First-principles data

compound	space group	theory	remark	result
LiBSe2	Cm	AM05	doubtful: it relaxed to a cell whose proportions differ from the given one's by over 8%	volume of the unit cell 176.8 Å³; number of atoms in the cell 8
AuZn4	I4/mmm	HSE06 hybrid DFT	doubtful: this method may have relaxed the cell to another structure than the given one	cell volume 155.7 Å³; number of formula units Z 2; volume per atom 15.57 Å³
Sr2Ca2Mg2P2BiSb	Cm	HSE06 hybrid DFT	-	cell volume V 579.8 Å³; number of formula units Z 2
Cu2VCl6	R3	rev-vdW-DF2	-	cell volume V (hexagonal axes) 569.9 Å³; number of formula units Z 3; volume per atom 21.11 Å³